Calculated properties

[r2SCAN] monoclinic Li3 Nb1 S2 Se2 (space group Cc, monoclinic) (remark: doubtful: a label or description may not fit the structure that was computed): energy difference ΔE with respect to the Cmm2 ordered configuration = 0.983 meV atom⁻¹